{"formula": "MgCdZn₂Te₄", "sg": "Cm", "xc": "GGA-PBE", "unit cell volume [Å³]": 517.3, "number of formula units Z": 2}
{"formula": "Zn₂SeTe", "sg": "R3m", "xc": "GGA-PBEsol", "unit cell volume (hexagonal axes, 12 atoms) [Å³]": 300.6, "volume per atom [Å³]": 25.05}
{"formula": "Heusler Ni₂NbSn", "xc": "PBE0", "unit cell volume (Z = 4) [Å³]": 230.4}
{"formula": "BiTaO₄", "sg": "Cmmm", "xc": "GGA-PBEsol", "unit cell volume [Å³]": 169.2, "number of formula units Z": 2, "volume per atom [Å³]": 14.10}
{"formula": "Li₄HfTe₄", "sg": "I4̄2m", "xc": "r²SCAN+rVV10", "unit cell volume (18 atoms) [Å³]": 546.5}
{"formula": "InGeTe₃", "sg": "P3̄1m", "xc": "r²SCAN+rVV10", "unit cell volume [Å³]": 319.0, "number of atoms in the cell": 10}
{"formula": "Na₂SnBi", "sg": "P4/mmm", "xc": "r²SCAN+rVV10", "unit cell volume (4 atoms) [Å³]": 106.3, "volume per atom [Å³]": 26.58}
{"formula": "Ca₂Ni₄AgSn₃", "sg": "P4̄m2", "xc": "GGA-PBEsol", "unit cell volume (10 atoms) [Å³]": 189.1}